First-principles data

Formula & Symmetry & Functional & Remark & Result & measured \\
\hline
rhombohedral MgS & R3m & r²SCAN & - & distance to the convex hull 26 meV/atom; crystal binding energy relative to isolated atoms 3.98 eV/atom; mass density 2.06 g cm⁻³ & MgS (Fm-3m): cohesive energy 739 kJ/mol (heats of formation), density 2.68 g/cm³ (pycnometry) \\
monoclinic K2YPuS4 & P2/m & r2SCAN+rVV10 & - & distance to the convex hull 2 meV/atom; crystal binding energy relative to isolated atoms 4.86 eV/atom; mass density 4.28 g cm⁻³; SOC-corrected formation energy -2.079 eV/atom & - \\
rhombohedral LiTl2MoCl6 & R-3m & r2SCAN+U+rVV10 & - & distance to the convex hull 0.0 meV/atom; mass density 4.91 g cm⁻³; SOC-corrected formation energy -1.389 eV/atom & - \\
VSiF6 & R-3 & r2SCAN+U & - & distance to the convex hull 0.0 meV/atom; mass density 3.48 g cm⁻³ & - \\
triclinic C12H10F13IN2S & P-1 & r2SCAN+rVV10 & - & distance to the convex hull 242 meV/atom; crystal binding energy relative to isolated atoms 4.46 eV/atom; mass density 2.26 g cm⁻³; SOC-corrected formation energy -0.833 eV/atom & - \\
orthorhombic Rb2BePo2 & Ibam & r2SCAN+rVV10 & - & distance to the convex hull 0.0 meV/atom; crystal binding energy relative to isolated atoms 2.85 eV/atom; mass density 5.22 g cm⁻³; SOC-corrected formation energy -0.671 eV/atom & - \\
triclinic C21H16O2S & P1 & r2SCAN+rVV10 & - & distance to the convex hull 179 meV/atom; crystal binding energy relative to isolated atoms 5.28 eV/atom; mass density 1.41 g cm⁻³ & - \\
monoclinic BaSr3Np2N6 & C2/m & r²SCAN & - & distance to the convex hull 47 meV/atom; crystal binding energy relative to isolated atoms 4.93 eV/atom; mass density 7.44 g cm⁻³; SOC-corrected formation energy -1.196 eV/atom & - \\
monoclinic SrLaCuGaO5 & Cc & r2SCAN+U & - & distance to the convex hull 3 meV/atom; mass density 5.95 g cm⁻³ & - \\
rhombohedral Cu2NiMn3O8 & R-3m & r²SCAN & - & distance to the convex hull 0.0 meV/atom; crystal binding energy relative to isolated atoms 4.82 eV/atom; mass density 5.69 g cm⁻³ & - \\
troilite (FeS) & P-62c & r²SCAN & - & distance to the convex hull 41 meV/atom; crystal binding energy relative to isolated atoms 4.32 eV/atom; mass density 4.84 g cm⁻³ & density 4.7 g/cm³ (troilite); FeS (phase not stated): cohesive energy 792 kJ/mol (heats of formation) \\
tetragonal Rb2AuBr7 & I4/mmm & r2SCAN+rVV10 & - & distance to the convex hull 38 meV/atom; crystal binding energy relative to isolated atoms 2.49 eV/atom; mass density 4.40 g cm⁻³; SOC-corrected formation energy -0.903 eV/atom & - \\
orthorhombic Li2ZnGeS4 & Pna2_1 & r²SCAN & - & distance to the convex hull 0.0 meV/atom; crystal binding energy relative to isolated atoms 3.58 eV/atom; mass density 2.90 g cm⁻³ & Li2ZnGeS4 (α, orthorhombic): density 2.922 g/cm³ (X-ray density) \\
monoclinic Gd3NbO7 & Pc & r²SCAN & - & distance to the convex hull 116 meV/atom; crystal binding energy relative to isolated atoms 6.93 eV/atom; mass density 7.26 g cm⁻³ & - \\
monoclinic C10S2Cl6 & Pc & r2SCAN+rVV10 & - & distance to the convex hull 144 meV/atom; crystal binding energy relative to isolated atoms 5.07 eV/atom; mass density 2.18 g cm⁻³ & - \\
rhombohedral SrZrO3 & R-3 & r²SCAN & - & distance to the convex hull 69 meV/atom; crystal binding energy relative to isolated atoms 6.72 eV/atom; mass density 5.03 g cm⁻³ & SrZrO3 (Pnma): density 5.48 g/cm³ \\
rhombohedral La6PtO12 & R-3 & r²SCAN & - & distance to the convex hull 51 meV/atom; crystal binding energy relative to isolated atoms 6.36 eV/atom; mass density 6.63 g cm⁻³; SOC-corrected formation energy -3.035 eV/atom & - \\
Rb4K3LiBr8 & R-3m & r2SCAN+rVV10 & - & distance to the convex hull 40 meV/atom; crystal binding energy relative to isolated atoms 3.14 eV/atom; mass density 3.22 g cm⁻³ & - \\
monoclinic Al2VBr8 & C2/c & r2SCAN+U+rVV10 & - & distance to the convex hull 0.0 meV/atom; mass density 3.76 g cm⁻³ & - \\
monoclinic NpBrCl2 & Cc & r2SCAN+rVV10 & - & distance to the convex hull 125 meV/atom; crystal binding energy relative to isolated atoms 4.47 eV/atom; mass density 4.89 g cm⁻³; SOC-corrected formation energy -2.155 eV/atom & - \\
NaBa3Sm3Si6O20 & Ama2 & r²SCAN & 4f levels left out & distance to the convex hull 0.0 meV/atom; mass density 4.62 g cm⁻³ & - \\
Ca6PbO8 & Fm-3m & r²SCAN & - & distance to the convex hull 25 meV/atom; crystal binding energy relative to isolated atoms 5.33 eV/atom; mass density 4.34 g cm⁻³; SOC-corrected formation energy -2.779 eV/atom & - \\
monoclinic SrMnSn2Br8 & P2/m & r2SCAN+U+rVV10 & - & distance to the convex hull 65 meV/atom; mass density 4.29 g cm⁻³; SOC-corrected formation energy -1.264 eV/atom & - \\
monoclinic Cm(OH)2Cl & P2_1/m & r²SCAN & - & distance to the convex hull 0.0 meV/atom; crystal binding energy relative to isolated atoms 4.77 eV/atom; mass density 7.01 g cm⁻³; total moment μ_tot 0.00 μB per formula unit; SOC-corrected formation energy -2.185 eV/atom & - \\